[r²SCAN] Hf3 Si2 (P4/mbm): temperature coefficient of resistance (TCR) at 300 K = 0.37 % per K, 77 K resistivity = 5.5 μΩ·cm, electrical resistivity ρ at 300 K of a 8 nm wire oriented along the most favourable of the three axes = 43 μΩ·cm, current-weighted average electron MFP ⟨ℓ⟩ at 300 K = 4.7 nm, transport relaxation time τtr (Drude model, 300 K) = 11 fs, Wiedemann–Franz estimate of κe at T = 300 K = 21 W/(m·K)
[r²SCAN] D03 TaW3: temperature coefficient of resistance (TCR) at 300 K = 0.37 % per K, 77 K resistivity = 0.62 μΩ·cm, electrical resistivity ρ at 300 K of a 8 nm wire oriented along the most favourable of the three axes = 19 μΩ·cm, current-weighted average electron MFP ⟨ℓ⟩ at 300 K = 22 nm, transport relaxation time τtr (Drude model, 300 K) = 21 fs, Wiedemann–Franz estimate of κe at T = 300 K = 160 W/(m·K)
[r²SCAN] B2 C2 Y1 (P4/mbm): temperature coefficient of resistance (TCR) at 300 K = 0.48 % per K, 77 K resistivity = 1.1 μΩ·cm, electrical resistivity ρ at 300 K of a 8 nm wire oriented along the most favourable of the three axes = 35 μΩ·cm, current-weighted average electron MFP ⟨ℓ⟩ at 300 K = 9.8 nm, transport relaxation time τtr (Drude model, 300 K) = 11 fs, Wiedemann–Franz estimate of κe at T = 300 K = 43 W/(m·K)
[r²SCAN] BaSrSi2 (Amm2): temperature coefficient of resistance (TCR) at 300 K = 0.37 % per K, 77 K resistivity = 7.5 μΩ·cm, electrical resistivity ρ at 300 K of a 8 nm wire oriented along the most favourable of the three axes = 47 μΩ·cm, current-weighted average electron MFP ⟨ℓ⟩ at 300 K = 10 nm, transport relaxation time τtr (Drude model, 300 K) = 23 fs, Wiedemann–Franz estimate of κe at T = 300 K = 14 W/(m·K)
[r²SCAN] Ga1 Mg1 (I4_1/a): temperature coefficient of resistance (TCR) at 300 K = 0.35 % per K, 77 K resistivity = 4.2 μΩ·cm, electrical resistivity ρ at 300 K of a 8 nm wire oriented along the most favourable of the three axes = 38 μΩ·cm, current-weighted average electron MFP ⟨ℓ⟩ at 300 K = 7.6 nm, transport relaxation time τtr (Drude model, 300 K) = 8.3 fs, Wiedemann–Franz estimate of κe at T = 300 K = 31 W/(m·K)
[PBEsol+SOC] Ca2Pt3Si (R-3m): temperature coefficient of resistance (TCR) at 300 K = 0.36 % per K, 77 K resistivity = 4.3 μΩ·cm, electrical resistivity ρ at 300 K of a 8 nm wire oriented along the most favourable of the three axes = 25 μΩ·cm, current-weighted average electron MFP ⟨ℓ⟩ at 300 K = 6.4 nm, transport relaxation time τtr (Drude model, 300 K) = 9.8 fs, Wiedemann–Franz estimate of κe at T = 300 K = 27 W/(m·K)
[r²SCAN] Ca1 Zn2 (P6_3/mmc): temperature coefficient of resistance (TCR) at 300 K = 0.35 % per K, 77 K resistivity = 4.3 μΩ·cm, electrical resistivity ρ at 300 K of a 8 nm wire oriented along the most favourable of the three axes = 33 μΩ·cm, current-weighted average electron MFP ⟨ℓ⟩ at 300 K = 6.9 nm, transport relaxation time τtr (Drude model, 300 K) = 9.5 fs, Wiedemann–Franz estimate of κe at T = 300 K = 31 W/(m·K)
[PBEsol+SOC] NiAs-type PtBi (P63/mmc): temperature coefficient of resistance (TCR) at 300 K = 0.34 % per K, 77 K resistivity = 3.4 μΩ·cm, electrical resistivity ρ at 300 K of a 8 nm wire oriented along the most favourable of the three axes = 25 μΩ·cm, current-weighted average electron MFP ⟨ℓ⟩ at 300 K = 7.4 nm, transport relaxation time τtr (Drude model, 300 K) = 8.0 fs, Wiedemann–Franz estimate of κe at T = 300 K = 48 W/(m·K)
[r²SCAN] Al12 Mo1 (Im-3): temperature coefficient of resistance (TCR) at 300 K = 0.40 % per K, 77 K resistivity = 2.1 μΩ·cm, electrical resistivity ρ at 300 K of a 8 nm wire oriented along the most favourable of the three axes = 50 μΩ·cm, current-weighted average electron MFP ⟨ℓ⟩ at 300 K = 11 nm, transport relaxation time τtr (Drude model, 300 K) = 15 fs, Wiedemann–Franz estimate of κe at T = 300 K = 33 W/(m·K)
[r²SCAN] Ca1 In1 (Pm-3m): temperature coefficient of resistance (TCR) at 300 K = 0.34 % per K, 77 K resistivity = 4.8 μΩ·cm, electrical resistivity ρ at 300 K of a 8 nm wire oriented along the most favourable of the three axes = 27 μΩ·cm, current-weighted average electron MFP ⟨ℓ⟩ at 300 K = 6.5 nm, transport relaxation time τtr (Drude model, 300 K) = 5.7 fs, Wiedemann–Franz estimate of κe at T = 300 K = 35 W/(m·K)
[r²SCAN] Au2 Si2 Sm1 (I4/mmm): temperature coefficient of resistance (TCR) at 300 K = 0.36 % per K, 77 K resistivity = 2.9 μΩ·cm, electrical resistivity ρ at 300 K of a 8 nm wire oriented along the most favourable of the three axes = 32 μΩ·cm, current-weighted average electron MFP ⟨ℓ⟩ at 300 K = 11 nm, transport relaxation time τtr (Drude model, 300 K) = 11 fs, Wiedemann–Franz estimate of κe at T = 300 K = 46 W/(m·K)
[r²SCAN] YNi3Ga2 (P6/mmm): temperature coefficient of resistance (TCR) at 300 K = 0.36 % per K, 77 K resistivity = 3.7 μΩ·cm, electrical resistivity ρ at 300 K of a 8 nm wire oriented along the most favourable of the three axes = 12 μΩ·cm, current-weighted average electron MFP ⟨ℓ⟩ at 300 K = 7.0 nm, transport relaxation time τtr (Drude model, 300 K) = 14 fs, Wiedemann–Franz estimate of κe at T = 300 K = 33 W/(m·K)